* Ba3BeN2S (P4/mmm): PBEsol min. optical phonon freq. at Γ (imag. as negative) -133.2 cm^-1
* BePbSb2 (I-42d): r²SCAN min. optical phonon freq. at Γ (imag. as negative) 44.68 cm^-1
* In5PAs2Sb2 (Imm2), shear strain of +1.2% between the [100] and [001] directions: PBEsol min. optical phonon freq. at Γ (imag. as negative) 37.22 cm^-1
* GaBiO4 (Cmmm), shear strain of +4.5% between the [100] and [001] directions: MACE-MPA-0 (machine-learned potential) min. optical phonon freq. at Γ (imag. as negative) 111.5 cm^-1
* HfZrPtSe6 (P3m1), shear strain of +3.38% between the [11-20] and [1-100] directions: rVV10 min. optical phonon freq. at Γ (imag. as negative) 19.60 cm^-1
* C40 tantalum disilicide (P6_422): r²SCAN min. optical phonon freq. at Γ (imag. as negative) 111.8 cm^-1
* AgAl4 (R-3m), using the CoAl4 cell parameters: PBEsol min. optical phonon freq. at Γ (imag. as negative) 93.13 cm^-1
* Nb3Te2 (I4/mmm), (001) biaxial strain, ε = -2%: HSE06+D3(BJ) min. optical phonon freq. at Γ (imag. as negative) 63.56 cm^-1